Calculations on CsK4AuBi2 [P63/mmc] with r²SCAN+rVV10 yield a number of electrons in occupied 5p states per Cs atom of 6.0, a DOS-weighted average of E − E_VBM over occupied Cs 5p states of -9.78 eV, a number of electrons in occupied 3p states per K atom of 6.0, a DOS-weighted average of E − E_VBM over occupied K 3p states of -14.97 eV, a number of electrons in occupied 5d states per Au atom of 9.8 and a DOS-weighted average of E − E_VBM over occupied Au 5d states of -3.65 eV.

With HSE06, we obtain for a F-for-S substitution neighboring a Mo vacancy defect in 2H-moly disulfide an acceptor ionization energy (-/0) of 0.34 eV, a (-/0) thermodynamic transition level below the conduction band edge of 1.10 eV, a (2-/-) thermodynamic transition level above the valence band edge of 0.97 eV and a (2-/-) thermodynamic transition level below the conduction band edge of 0.47 eV.

With r2SCAN, we obtain for Mg3CoRh2Sn3 [P-62m] an electric field gradient Vzz at Mg of -0.93 ×10²¹ V/m², an electric field gradient asymmetry η at the magnesium nucleus of 0.39, a magnitude of the Mg quadrupole coupling constant of 4.46 MHz, a position of the highest-frequency peak in the magnesium NQR spectrum of 1.30 MHz, an electric field gradient Vzz at Co of 8.72 ×10²¹ V/m² and an electric field gradient asymmetry η at the cobalt nucleus of 0.00.

Calculations on COTe [R3m] (at 2 GPa) with HSE06+D3 yield a ΔV/V0 of -21.73 %.

With r2SCAN, we obtain for AgGe2BO6 [C2/c] an electric field gradient Vzz at B of -0.182 ×10²¹ V/m², an electric field gradient asymmetry η at the boron nucleus of 0.97, a magnitude of the B quadrupole coupling constant of 0.179 MHz and a position of the highest-frequency peak in the boron NQR spectrum of 0.103 MHz.

Calculations on ordered Cd1.5Zn0.5In [P4/mmm] with PET-OMat-S (machine-learned potential) (remark: doubtful: it relaxed to a cell whose proportions differ from the given one's by over 8%) yield a lowest optical phonon frequency at Γ (imaginary shown as negative) of 23.97 cm-1.

With r2SCAN, we obtain for 6H-zinc monoselenide (temperature: 300 K) a lattice contribution to the thermal conductivity along a within one grain of size 100 nm of 7.3 W/m-K, a lattice thermal conductivity κL of an individual 100 nm crystallite along the b axis of 7.3 W/m-K and a κL ∥ c (within one 100 nm grain) of 5.2 W/m-K.

With EAM (force field), we obtain for TiAu3 [Pm-3m] a shear modulus (VRH average) of 24.72 GPa, a modulus of elasticity (Hill average) of 70.11 GPa, an elastic constant C11 of 158.3 GPa, an elastic constant C12 of 134.5 GPa, an elastic constant C44 of 40.08 GPa and a Poisson's ratio νH in the Hill approximation of 0.418.

With PBEsol+DMFT, we obtain for PtMn2Ni2 [P4/n] (superlattice period 2 + 2) a maximum long-time d-shell magnetic moment in the paramagnetic phase of 1.707 μ_B, a max. instantaneous d moment of 2.593 μ_B and a m*/m_band of 2.911.

Calculations on the palladium(100) [Fm-3m]/BaAgP(10-10) [P63/mmc] interface with r²SCAN+rVV10 (remark: this method failed a lab check: work of separation) yield a work of separation of 2.63 J/m².

Calculations on Ti5Sn3N [P63/mcm] with r2SCAN yield an absorption cross section per unit volume of a small sphere in water from 400 to 700 nm of 14 μm²/μm³ and an absorption cross section per unit volume of a small sphere in water from 700 to 1350 nm of 5.3 μm²/μm³.

With PET-MAD-S 1.6 (machine-learned potential), we obtain for Na2Li4PSb [Pmm2] (remark: without LO-TO splitting) a highest phonon wavenumber at q = 0 (without LO–TO splitting) of 454 cm-1.

With HSE06 with spin–orbit coupling, we obtain for p-type conduction in BiScO4 [P2/c] a Seebeck coefficient (1e+18 cm⁻³ doping, 300 K) of 733 μV/K, a Seebeck coefficient (1e+19 cm⁻³ doping, 300 K) of 535 μV/K, a Seebeck coefficient (1e+20 cm⁻³ doping, 300 K) of 338 μV/K and a Seebeck coefficient (1e+21 cm⁻³ doping, 300 K) of 154 μV/K.

With r2SCAN, we obtain for AgBiGe2O6 [C2/c] a CBM effective mass of 1.10 m₀.

Calculations on copper tantalum telluride (Cu3TaTe4) [P-43m] with r²SCAN+rVV10 yield an energy above the convex hull of 0.0 meV per atom, a cohesive energy (E_coh) of 4.14 eV atom⁻¹, a density ρ of 7.12 g/cm^3 and a ΔHf (incl. SOC) of -0.290 eV atom⁻¹.

With r²SCAN+rVV10 shifted to the HSE06 gap, we obtain for Cs2TeBr4Cl2 [I4/mmm] an ordinary index no at 589 nm (E ⊥ c) of 2.38 and a refractive index along the c axis at 589 nm of 2.13.